Simulation summary

formula  space group  method  result
CaF2  Fm-3m  r²SCAN  unit-cell volume 160.9 Å³; number of atoms in the cell 12
CdSnN2  No. 166  AM05  cell volume V (hexagonal axes, Z = 3) 152.3 Å³
LaGeSbO6  P312  HSE06  unit cell volume (9 atoms) 118.7 Å³; volume per atom 13.19 Å³
Ni2AsI  P-6m2  LDA  unit cell volume (Z = 1) 66.58 Å³